Calculated properties

r2SCAN+rVV10 predicts that amorphous silicon magnesium boron oxynitride (Si0.69Mg0.23B0.08O1.603N0.084) (remark: a learned potential made the glass; this method failed its lab check; its conductivities tend to be low) has a κ_AF at 300 K of 0.925 W/(m K) and a thermal diffusivity α at 300 K of 0.488 mm²/s. r2SCAN+rVV10 predicts that a-Se0.52Sb0.4Te0.08 (remark: a learned potential made the glass; this method failed its lab check; its conductivities tend to be low) has a κ_AF at 300 K of 0.179 W/(m K) and a thermal diffusivity α at 300 K of 0.141 mm²/s. r2SCAN+rVV10 gives a-Hf0.79Ti0.21Ox (remark: a learned potential made the glass; this method failed its lab check; its conductivities tend to be low) a κ_AF at 300 K of 0.852 W/(m K) and a thermal diffusivity α at 300 K of 0.331 mm²/s. r2SCAN+rVV10 predicts that amorphous Ta62Nb24La14 oxide (remark: a learned potential made the glass; this method failed its lab check; its conductivities tend to be low) has a κ_AF at 300 K of 0.682 W/(m K) and a thermal diffusivity α at 300 K of 0.313 mm²/s.